Simulation summary

monoclinic MoO₂(10-1)/cubic InAs(110) interface by r2SCAN+rVV10 -> shortest film–substrate distance 1.85 angstrom, interface dipole (ID) 0.315 eV
Pnma Ir2Si(010) on P3121 Te(10-10) by r2SCAN+rVV10 -> shortest film–substrate distance 2.61 angstrom, interface dipole (ID) 0.58 eV
I4/mmm WSi2(110) on I4/mmm K2HgO2(001) by r2SCAN+rVV10 -> shortest film–substrate distance 3.33 angstrom, interface dipole (ID) 1.41 eV
P63/mmc Hf2S(0001) on C2/c Ta2O5(111) by r2SCAN+rVV10 -> shortest film–substrate distance 2.02 angstrom, interface dipole (ID) 0.379 eV
cubic HoTl(110)/orthorhombic La₂TiO₅(010) interface by r2SCAN+rVV10 -> shortest film–substrate distance 2.17 angstrom, interface dipole (ID) 2.07 eV
delafossite PtCoO₂(01-12)/zircon-type NbBO₄(100) interface by r2SCAN+rVV10 -> shortest film–substrate distance 1.92 angstrom, interface dipole (ID) -0.28 eV
tetragonal MoSi₂(001)/tetragonal NbP(001) interface by r2SCAN+rVV10 -> shortest film–substrate distance 2.54 angstrom
I-43d Bi4Si3O12(100) on Pm-3m CsHgF3(100) by r2SCAN+rVV10 -> shortest film–substrate distance 2.00 angstrom